- RaSrSiS4 in #11: r2SCAN+rVV10 mean net atomic charge of Ra from Bader analysis 1.57 e, mean net atomic charge of Sr from Bader analysis 1.56 e, mean net atomic charge of Si from Bader analysis 2.71 e, mean net atomic charge of S from Bader analysis -1.46 e
- Tl2Ag2ThTe4 in C2/m: r2SCAN+rVV10 mean net atomic charge of Tl from Bader analysis 0.51 e, mean net atomic charge of Ag from Bader analysis 0.08 e, mean net atomic charge of Th from Bader analysis 2.02 e, mean net atomic charge of Te from Bader analysis -0.80 e
- Ca2Au2Al in #15: r²SCAN mean net atomic charge of Ca from Bader analysis 1.40 e, mean net atomic charge of Au from Bader analysis -1.82 e, mean net atomic charge of Al from Bader analysis 0.85 e
- Ag3Te2Cl in #2: r2SCAN+rVV10 mean net atomic charge of Ag from Bader analysis 0.28 e, mean net atomic charge of Te from Bader analysis -0.12 e, mean net atomic charge of Cl from Bader analysis -0.61 e
- Y2NiIr in #38: r²SCAN mean net atomic charge of Y from Bader analysis 1.61 e, mean net atomic charge of Ni from Bader analysis -1.19 e, mean net atomic charge of Ir from Bader analysis -2.04 e
- Zr3Ni6Ge5 in #59: r²SCAN mean net atomic charge of Zr from Bader analysis 1.66 e, mean net atomic charge of Ni from Bader analysis -0.41 e, mean net atomic charge of Ge from Bader analysis -0.50 e
- LiCuScF6 in #102: r2SCAN+U mean net atomic charge of Li from Bader analysis 0.92 e, mean net atomic charge of Cu from Bader analysis 1.48 e, mean net atomic charge of Sc from Bader analysis 2.26 e, mean net atomic charge of F from Bader analysis -0.78 e
- Sc2CoNiGa4 in #38: r²SCAN mean net atomic charge of Sc from Bader analysis 1.56 e, mean net atomic charge of Co from Bader analysis -0.89 e, mean net atomic charge of Ni from Bader analysis -0.93 e, mean net atomic charge of Ga from Bader analysis -0.32 e
- NpPuN3 in #12: r²SCAN mean net atomic charge of Np from Bader analysis 2.25 e, mean net atomic charge of Pu from Bader analysis 2.00 e, mean net atomic charge of N from Bader analysis -1.42 e
- La6SnP2Te3 in #12: r2SCAN+rVV10 mean net atomic charge of La from Bader analysis 1.58 e, mean net atomic charge of Sn from Bader analysis -1.75 e, mean net atomic charge of P from Bader analysis -1.86 e, mean net atomic charge of Te from Bader analysis -1.34 e
- CHLiO2 in #15: r2SCAN+rVV10 mean net atomic charge of Li from Bader analysis 0.90 e, mean net atomic charge of H from Bader analysis 0.05 e, mean net atomic charge of C from Bader analysis 1.74 e, mean net atomic charge of O from Bader analysis -1.35 e
- Sc5ZrPt4 in #123: r²SCAN mean net atomic charge of Sc from Bader analysis 1.57 e, mean net atomic charge of Zr from Bader analysis -0.73 e, mean net atomic charge of Pt from Bader analysis -1.78 e
- CeFeGe3 in #107: r²SCAN mean net atomic charge of Ce from Bader analysis 1.49 e, mean net atomic charge of Fe from Bader analysis -0.21 e, mean net atomic charge of Ge from Bader analysis -0.43 e
- ordered Cs0.75Na0.25Sn in #63: r²SCAN mean net atomic charge of Cs from Bader analysis 0.71 e, mean net atomic charge of Na from Bader analysis 0.79 e, mean net atomic charge of Sn from Bader analysis -0.73 e
- RbKGa2F8 in #82: r²SCAN mean net atomic charge of Rb from Bader analysis 0.93 e, mean net atomic charge of K from Bader analysis 0.92 e, mean net atomic charge of Ga from Bader analysis 2.14 e, mean net atomic charge of F from Bader analysis -0.77 e
- BaPdO2 in #123: r²SCAN mean net atomic charge of Ba from Bader analysis 1.54 e, mean net atomic charge of Pd from Bader analysis 0.77 e, mean net atomic charge of O from Bader analysis -1.15 e